DFT results

Q: What does hybrid DFT (HSE06) give for tetragonal iron indium silicide (Fe2InSi) (P4/mmm) (remark: doubtful: the cell isn't fully relaxed)?
A: The unit cell volume is 59.35 Å³ and the number of formula units Z is 1.

Task: estimate the DFT (r2SCAN) result for pyrite-type rhodium diselenide.
Answer: unit cell volume 221.4 Å³ and number of atoms in the cell 12